Computed values

[v2-sregTM] tetragonal AuNiPtZn in P4/mmm, No. 123, 2 + 2 superlattice: net spin moment = 0.15 μB/atom